DFT results

Y$_{3}$Si$_{4}$ (Cmcm) by r²SCAN => product of resistivity and electron mean free path along the least favourable axis 34.8 ×10⁻¹⁶ Ω m²